Calculated properties

1. orthorhombic HfTa3Si8 in Amm2: PET-OMAD-S (machine-learned potential) unit-cell volume 357.5 Å³, number of formula units Z 2
2. tetragonal AuH4WNS4 in I-4: rVV10 volume of the unit cell 366.8 Å³, number of atoms in the cell 22